Calculated properties

Crystal; Symmetry; Case; Theory; Valence band maximum below the vacuum level [eV]
CaNiAs2O7; P21/c, monoclinic; (1 2 -2)-oriented surface; r2SCAN+U; 7.41
Ag3InGa2Se6; I-4; (103) surface, ending in 3 Se over In2Ga, from the bulk band edges; r2SCAN+rVV10; 5.68
Sr2IrO5; Pnma; (001) surface; r²SCAN; 3.71
BiNiTeO6; P-31c; (0001) surface, ending in half a plane of Bi over 3 O, from the bulk band edges; r²SCAN; 4.94